Simulation summary

* AgCuSe2 (P21/c): r2SCAN conventional cell volume 164.4 Å³, number of atoms in the cell 8
* Ga5N2As3 (Imm2): Hartree-Fock conventional cell volume (20 atoms) 359.3 Å³
* GaNi2As (Pmc21): PBE conventional cell volume 110.7 Å³, number of formula units Z 2
* LiRh3Ga2 (Cmmm): r2SCAN conventional cell volume 157.2 Å³, number of atoms in the cell 12
* NbZrW2C4 (P2/m): PBEsol conventional cell volume 87.35 Å³, number of atoms in the cell 8, volume per atom 10.92 Å³
* TlCsGe2Te3 (P213): r2SCANh conventional cell volume (28 atoms) 1057 Å³
* ZrAl2SrO6 (P4/mmm): PBEsol conventional cell volume (10 atoms) 99.87 Å³
* Al3PAsSb (C2221): HSE06 conventional cell volume (24 atoms) 575.2 Å³, volume per atom 23.97 Å³
* PtBaH6 (R-3m): r2SCAN conventional cell volume (hexagonal axes) 286.8 Å³, number of atoms in the cell 24
* MgGeO2 (Pnma): rev-vdW-DF2 conventional cell volume (16 atoms) 218.7 Å³
* SiGe3N4O2 (P1): PBEsol conventional cell volume 133.5 Å³, number of formula units Z 1, volume per atom 13.35 Å³
* Cs3AsO3 (R-3c): r2SCAN0 conventional cell volume (hexagonal axes, Z = 12) 2272 Å³, volume per atom 27.05 Å³
* Zr3N (P6322): LDA conventional cell volume 139.3 Å³, number of formula units Z 2
* Pb6Mn3Sr (Cmcm): PBE conventional cell volume 1070 Å³, number of formula units Z 4, volume per atom 26.76 Å³
* InPt2Pa (Pnma): r2SCAN conventional cell volume (Z = 4) 332.6 Å³
* tetragonal Nb5Ge3: PBE conventional cell volume (Z = 4) 539.2 Å³, volume per atom 16.85 Å³